DFT results

According to DFT (r2SCAN), Sc<sub>3</sub>Ru<sub>3</sub>SiAs<sub>2</sub> (P-62m, #189) has a ħω_p (intraband, unscreened) of 3.73 eV, a lowest bare plasma energy over all polarisations of 1.07 eV, a lowest-energy plasmon of 19.56 eV, a fraction of incident sunlight absorbed by an opaque specimen of 48 %, a luminous transmittance T<sub>lum</sub> for a 10 nm thin film of 23 % and a width of the hyperbolic frequency range of 1.01 eV. According to DFT (LDA), a neutral S interstitial in La6NSe3S2 (C2/m) (36-atom cell, from the pure elements) (remark: doubtful: it includes the strain energy of another functional's geometry) has a defect formation energy of -2.82 eV. According to DFT (r2SCAN), AgVS<sub>2</sub> (P-6m2, #187) has an energy above hull (E<sub>hull</sub>) of 6 meV per atom, a cohesive energy of the solid of 4.18 eV per atom and a mass density of 5.30 g/cc. At the r2SCAN+D3(BJ) level, monoclinic PtSe3TeV (Cm) (+3% equibiaxial strain in (100)) shows a cell parameter a of 12.78 Å, a b-axis lattice constant of 3.786 Å, a c of 6.230 Å, a mass density of 7.522 g/cc, an average nearest-neighbor distance of 2.503 Å and a minimum first-shell distance around Te of 2.645 Å. At the r2SCAN+rVV10 level, NaReO2F4 (P-421m) shows a calculated minimum direct band gap with spin-orbit coupling of 3.68 eV. At the DFT (r2SCAN) level, VWMo (I4mm, #107) shows a temperature coefficient of resistivity at room temperature of 0.39 % per K, a volume resistivity at 77 K of 0.40 μΩ-cm, a resistivity of a 8 nm nanowire along the most favorable of the three axes at room temperature of 16 μΩ-cm, a 300 K current-weighted mean free path of conduction electrons of 23 nm, a Drude momentum relaxation time at room temperature of 26 fs and an electronic contribution to the thermal conductivity at room temperature (Wiedemann–Franz law) of 180 W/m-K. According to hybrid DFT (HSE06), ordered Sr<sub>0.8</sub>Ca<sub>0.2</sub>Te (I4/mmm, #139) has a heat of formation of -1.93 eV per atom. At the vdW-DF-cx level, Mg<sub>2</sub>CdZnO<sub>4</sub> (P3m1, #156) (remark: doubtful: the differences between the cells may be largely numerical noise or rounding) shows an average electron effective mass of 0.23 mₑ. According to hybrid DFT (HSE06), InP<sub>8</sub>N<sub>14</sub> (Pmm2, #25) has a magnetization M of 0.00 μB per atom. At the r2SCAN+rVV10 shifted to the HSE06 gap level, ZnSb2H4F16 (P-1) shows an E<sub>onset</sub> (direct absorption, α = 1/μm) of 7.66 eV, a calculated blueshift of the absorption onset from the bandgap of 0.49 eV, an E<sub>onset</sub> (direct absorption, α = 10/μm) of 8.07 eV, a direct contribution to the absorption coefficient at 589 nm of 0.00 per μm and an ideal solar cell efficiency η (thickness L = 0.5 μm, direct absorption) of 0.0 %. According to DFT (r2SCAN), MgNi2Si (Pnma) has a volume per atom of 13.1 Å³/atom. At the DFT (r2SCAN) level, Sc3SiC (P4/mbm) shows a volume per atom of 17.3 Å³/atom.